{"formula": "Rb2PtS2", "sg": "Immm", "case": "at 300 K", "xc": "r2SCAN+rVV10", "median v_g (heat carriers, lowest-κ direction) [km/s]": 1.4, "median phonon scattering time for heat-carrying modes in the direction of poorest heat conduction [ps]": 14}
{"formula": "FePdPt2O6", "sg": "Cmmm", "case": "at 300 K", "xc": "r2SCAN+U", "median group velocity of heat-carrying phonons along the direction of highest thermal conductivity [km/s]": 2.7, "median relaxation time of heat-carrying phonons along the highest-κ direction [ps]": 25}